We ran DFT-r2SCAN on Ca8Pd5Pt (space group I-4) and found that its Ca 3d contribution to N(E_F) in states per eV per Ca atom is 0.25, its Pd 4d contribution to N(E_F) in states per eV per Pd atom is 0.051 and its Pt 5d contribution to N(E_F) in states per eV per Pt atom is 0.070.